Calculated properties

Calculations on hexagonal SrAlGa₄ (P6/mmm, #191) with r2SCAN (remark: doubtful) yield a D(E) averaged from about 0.2 eV below to about 0.2 eV above E_F of 0.320 states/eV per atom.
Calculations on tetragonal WRh₂Al (P4/mmm, #123) with r2SCAN yield a D(E) averaged from about 0.2 eV below to about 0.2 eV above E_F of 0.274 states/eV per atom, a ⟨v_F⟩ of 6.694 10⁵ m/s, an arithmetic mean of the Voigt and Reuss shear moduli of 150.0 GPa, a Hill Young's modulus E_H of 378.2 GPa, an elastic constant C11 of 510.8 GPa and an elastic constant C12 of 108.6 GPa.
With mBEEF, we obtain for tetragonal ZrW₂Mo₅ (I4/mmm, #139) a D(E) averaged from about 0.2 eV below to about 0.2 eV above E_F of 0.516 states/eV per atom.
Calculations on the (110) surface of TaRh2Al (P4/mmm) (8.1 Å film) with LDA yield a D(E) averaged from about 0.2 eV below to about 0.2 eV above E_F of 0.770 states/eV per atom.